Simulation summary

Formula & Space group & Method & Volume [Å³/atom] \\
\hline
Pb$_5$HgSe$_4$Te$_2$ & P-6m2 & DFT-r2SCAN & 37.2 \\